compound; symmetry; theory; DOS at E_F [per eV per atom]
V4GaAl4; I4/mmm; r²SCAN; 0.35
orthorhombic CaGa5Ir2; Immm; r²SCAN; 0.35
La3Rh3Si2; Pnma; r²SCAN; 0.56
hexagonal B6C3NbTh2; P6/mmm; r²SCAN; 0.23